Crystal & Symmetry & Method & Result \\
\hline
cubic DyCd & Pm-3m, No. 221 & r2SCAN meta-GGA & cell volume (2 atoms) 51.46 Å³; volume per atom 25.73 Å³ \\
lonsdaleite (C) & - & DFT-LDA & cell volume V (4 atoms) 22.20 Å³; volume per atom 5.551 Å³ \\
Pr2NdSi2 & P4/mbm & r2SCAN meta-GGA & volume of the conventional unit cell (Z = 2) 269.6 Å³; volume per atom 26.96 Å³ \\
tetragonal MnFeNi$_2$ & P4mm, No. 99 & PET-OMat-S (machine-learned potential) & conventional cell volume 44.33 Å³; number of atoms in the cell 4 \\
orthorhombic Ba$_4$Zr$_4$O$_{11}$ & Amm2, No. 38 & DFT (PBEsol) & volume of the unit cell (Z = 2) 584.1 Å³; volume per atom 15.37 Å³ \\
hexagonal BaIn$_2$Bi$_2$ & P6$_3$/mmc, No. 194 & r²SCAN+rVV10 & cell volume V 373.8 Å³; number of atoms in the cell 10; volume per atom 37.38 Å³ \\
orthorhombic HfPtSi & Pnma, No. 62 & DFT (PBEsol) & cell volume V 189.4 Å³; number of formula units Z 4; volume per atom 15.78 Å³ \\
rhombohedral Lu$_2$Mg$_2$NiCuBi$_4$ & R3m, No. 160 & HSE06+D3 & volume of the unit cell (hexagonal axes) 691.8 Å³; number of atoms in the cell 30; volume per atom 23.06 Å³ \\